Calculated properties

[r2SCAN] IrNi₅ (C2/m), (112̄) slab: electron work function = 5.04 eV
[r²SCAN+rVV10] Tl(0001)–CaF₂(110) interface (remark: this method failed a lab check: a work of adhesion's change between two substrates): work of interfacial separation per unit area = 0.390 J m-2, interfacial work of adhesion (bounded above by 2γ of the metal) = 0.392 J m-2, Young's contact angle = 99.4 deg
[PBE0@PBE] MgZnO2 (P3m1): computed widest gap in the density of states around E_F = 4.153 eV, computed gap between the highest occupied and lowest unoccupied levels = 4.153 eV [measured: Mg0.5Zn0.5O (alloy): band gap 4.5 eV (film)]
[PBEsol] Sc4PSb3 (Cmmm) (remark: without LO-TO splitting): ω_max(Γ) = 271 cm-1
[r²SCAN+U+rVV10] Ca3MnCl8 (R-3m): energy separation to the next valence band of the same spin = 0.09 eV
[r²SCAN+U] Ti19O30 (P1): bulk modulus B = 179 GPa
[r²SCAN+rVV10 shifted to the HSE06 gap] Pb₃CaS₄ (Cmmm): computed E_onset − E_g = 0.33 eV, photon energy at which the direct absorption coefficient reaches 10 μm⁻¹ = 2.34 eV, optical absorption coefficient for vertical transitions at a wavelength of 589 nm = 6.6 per μm, photovoltaic efficiency limit of a 0.5 μm film from direct optical transitions = 24.8 %
[r2SCAN] ZnPd₉Sb₂ (P4/mmm): absolute value of the nuclear quadrupole coupling constant of antimony = 8.14 MHz, highest nuclear quadrupole resonance frequency of antimony = 2.44 MHz